vdW-DF-cx gives KBaAgVSe4 [I-4, tetragonal] a net magnetization of 0.12 μB per atom.
r2SCAN predicts that MnCuGa [P63/mmc, hexagonal] has a DOS near EF (about ±0.2 eV) of 0.485 states/eV per atom, a spin polarization P close to the Fermi level of -54.28 % and a maximum local spin moment of 3.804 μB.
r2SCAN+U predicts that Na3Cr(CO3)(PO4) [P21/m] has a number of electrons in occupied 2p states per O atom of 5.0 and an occupied O 2p band center relative to the valence band maximum of -5.34 eV.
r2SCAN predicts that Ca2Ti2SnO8 [C2/m, monoclinic] has a formation enthalpy of -3.08 eV per atom.
r2SCAN with HSE06 band edges predicts that Cu on the In site in CuHg2InS4 [Pmn21, orthorhombic] (in the growth that favours it most) (remark: further charges may be stable) has an energy of formation for net charge -1 with the electron chemical potential at the VBM of 1.09 eV and an energy of formation for net charge -2 with the electron chemical potential at the VBM of 2.03 eV.
vdW-DF3-opt1 predicts that WPtAu [I4mm, tetragonal] has a calculated band gap Eg of 0.00 eV.
HSE06 predicts that the (110) surface of Lu2O3 [Ia-3] (ending in Lu4O6 over O, from the bulk band edges) has a surface electron affinity (EA) of 0.54 eV. Experiment gives Lu2O3 (Ia-3) a surface electron affinity of 2 eV.
r2SCAN gives Ti3Nb3Au2 [R32] a titanium 3d density of states at the Fermi energy per eV per titanium atom of 0.54, a niobium 4d density of states at the Fermi energy per eV per niobium atom of 0.67 and a gold 5d density of states at the Fermi energy per eV per gold atom of 0.11.
r2SCAN predicts that Y4TiIr5 [P4/mmm, tetragonal] (remark: metallic, and in good metals electrons carry most of the heat) has a bulk/shear modulus ratio of 2.60, a compressional wave velocity of 4.39 km/s, a vt of 2.21 km/s, an average elastic wave velocity vm of 2.48 km/s, a Debye temperature of 277 K and a minimal lattice thermal conductivity (k_min) of 0.69 W/(m·K).
r2SCAN+U gives PbCo2(AsO4)2 [R-3, rhombohedral] a conduction-band effective mass parallel to the ab plane of 0.62 mₑ and an electron effective mass me* along the c direction of 0.83 mₑ.
r2SCAN predicts that ScZrZn2 [P4/mmm, tetragonal] has a formation enthalpy of -0.36 eV per atom.
r2SCAN gives BaGa2Si2 [Pnma] a calculated band gap Eg of 0.00 eV.